Simulation summary

1. NaMgAsO₄ (I4̄, no. 82), at 5 GPa: r²SCAN lattice parameter a 5.176 angstrom, cell length c 7.206 angstrom, ρ_calc 3.204 g/cm3, mean nearest-neighbour distance 1.796 angstrom, shortest Na–neighbor distance in the first coordination shell 2.245 angstrom, distance from Na to its farthest first-shell neighbor 2.245 angstrom
2. Mn₄ZnInC₂ (P6̄m2, no. 187): r²SCAN imaginary part of the interband dielectric function at 3 eV 16, imaginary part of the interband dielectric function at 5 eV 12